Ca2Zr7O16 (P1)
functional: r²SCAN
enthalpy of formation: -3.65 eV atom⁻¹

Sr$_2$YAu$_4$Ga$_3$ (P$\bar{4}$m2, No. 115)
functional: r²SCAN
N(E$_F$) including spin-orbit coupling: 0.45 per eV per atom